DFT results

TiTa₂Si₂C₅ (P3m1) | AM05 | unit cell volume 122.7 Å³ | number of formula units Z 1 | volume per atom 12.27 Å³
RbLuAgTe₄ (P4/nmm) | GGA-PBEsol | unit cell volume 418.7 Å³ | number of formula units Z 2
Al2AsSb (P-4m2) | PET-OMat-S (machine-learned potential) | unit cell volume 107.0 Å³ | number of atoms in the cell 4
Pd4ZnIn3 (P4/mmm) | r²SCAN | unit cell volume 132.6 Å³ | number of formula units Z 1 | volume per atom 16.57 Å³
Sc₂InAlN₄ (R3m) | GGA-PBEsol | unit cell volume (hexagonal axes) 259.2 Å³ | number of atoms in the cell 24 | volume per atom 10.80 Å³
ZnSe (P42/mnm) | GGA-PBEsol | unit cell volume (Z = 4) 188.4 Å³ | volume per atom 23.54 Å³
Zr₂Pt₃In₂ (R3̄m) | r²SCAN | unit cell volume (hexagonal axes, 21 atoms) 421.9 Å³
MoFe₂ScN (P4/mmm) | mBEEF (remark: not the ground state) | unit cell volume (5 atoms) 63.63 Å³
ZrTe (P6̄m2) | GAM | unit cell volume 47.54 Å³ | number of formula units Z 1 | volume per atom 23.77 Å³
WMoSi₃C₅ (R3m) | HSE12s | unit cell volume (hexagonal axes) 335.7 Å³ | number of atoms in the cell 30
BSi₂P (I4̄2d) | r²SCAN | unit cell volume 242.7 Å³ | number of atoms in the cell 16
BaSnS₂ (P2₁/m) | r²SCAN | unit cell volume (Z = 2) 236.5 Å³